Within r²SCAN, copper titanium sulfide (CuTi4S8) (No. 166) is found to have an interband ε_2 averaged over 800–2500 nm of 8.2.